Task: estimate the r2SCAN result for TmCu2In (Fm-3m).
Answer: phonon energy below which half of the resistivity at 77 K lies 9.0 meV

Task: estimate the r2SCAN result for AuNi6La12 (Im-3).
Answer: interband ε2 (0.5 eV) 103, interband ε2 (0.75 eV) 67, interband ε2 (1 eV) 55, interband ε2 (1.25 eV) 35, interband ε2 (1.5 eV) 29 and interband ε2 (2 eV) 17

Task: estimate the r²SCAN+rVV10 result for C8H2Mn2O6 (R-3).
Answer: elastic constant (C15) 0.4 GPa

Q: What does r2SCAN give for ZrMoN (P4/nmm) (-0.5% uniaxial strain along [110])?
A: The volume is 13.4 Å³ per atom.

Q: What does r2SCAN give for Sb4O5Br2 (P2_1/c)?
A: The energy above hull is 0.0 meV/atom, the cohesive energy is 3.73 eV/atom, the density is 5.18 g/cm³ and the formation energy with spin-orbit coupling is -1.257 eV/atom.

Task: estimate the HSEsol result for KH (Fm-3m).
Answer: computed least direct gap 4.35 eV

Q: What does r²SCAN+rVV10 give for MgZnSe2 (Cm)?
A: The rms displacement at 298 K (Mg, a) is 0.122 Å, the rms displacement at 298 K (Mg, b) is 0.121 Å, the rms displacement at 298 K (Mg, c) is 0.119 Å, the rms displacement at 298 K (Zn, a) is 0.120 Å, the rms displacement at 298 K (Zn, b) is 0.119 Å and the rms displacement at 298 K (Zn, c) is 0.121 Å.

Q: What does r2SCAN give for clinohedrite (CaZnSiO4·H2O) (remark: signs depend on the cell's orientation)?
A: The second-harmonic coefficient (d32) is -0.77 pm/V, the second-harmonic coefficient (d31) is 0.51 pm/V, the second-harmonic coefficient (d33) is 0.32 pm/V, the second-harmonic coefficient (d12) is 0.17 pm/V, the second-harmonic coefficient (d13) is -0.07 pm/V and the second-harmonic coefficient (d11) is 0.05 pm/V.